First-principles data

Task: estimate the r2SCAN result for intermetallic HfNi3 (space group R-3m).
Answer: average Bader volume of Hf 12.1 Å³ and average Bader volume of Ni 12.7 Å³

Q: What does r²SCAN+U give for Ag2FeSbO6 (space group P2_1/c)?
A: The average Bader volume of Ag is 14.4 Å³, the average Bader volume of Fe is 7.8 Å³, the average Bader volume of Sb is 8.9 Å³ and the average Bader volume of O is 11.7 Å³.

Task: estimate the r²SCAN+rVV10 result for ordered PdSe1.5S0.5 (space group C2/m).
Answer: average Bader volume of Pd 15.4 Å³, average Bader volume of Se 21.6 Å³ and average Bader volume of S 20.1 Å³

Q: What does r2SCAN give for TlGaP4O12 (space group C2/m)?
A: The average Bader volume of Tl is 29.6 Å³, the average Bader volume of Ga is 6.6 Å³, the average Bader volume of P is 2.9 Å³ and the average Bader volume of O is 16.1 Å³.